Calculated properties

LiLaSiS4 [Ama2] was studied in HSEsol, where its conventional cell volume (Z = 4) equals 595.3 Å³.

Within r2SCAN+rVV10, Ag3CuF6 [P21/c] is found to have a conventional cell volume (Z = 2) of 262.2 Å³ and a volume per atom of 13.11 Å³.

IrAl$_6$Ge$_2$ [P$\bar{6}$2m, no. 189] was studied in r2SCAN, where its conventional cell volume equals 148.7 Å³ and its number of atoms in the cell equals 9.

RaSr$_2$ [P6$_3$/mmc, no. 194] was studied in r2SCAN, where its conventional cell volume (Z = 4) equals 791.3 Å³ and its volume per atom equals 65.94 Å³.

ordered InAs$_{0.4}$Sb$_{0.6}$ [R$\bar{3}$m, no. 166] was studied in MACE-MPA-0 (machine-learned potential), where its conventional cell volume (hexagonal axes, 30 atoms) equals 796.5 Å³.

Co2O3 [R-3c] was studied in HSE06, where its conventional cell volume (hexagonal axes) equals 251.1 Å³ and its number of formula units Z equals 6.

Within PBE, TaSCl$_3$ [Immm, no. 71] is found to have a conventional cell volume (Z = 4) of 625.2 Å³.

Y$_2$PtZn [P4/mmm, no. 123] was studied in PBEsol, where its conventional cell volume equals 84.65 Å³ and its number of formula units Z equals 1.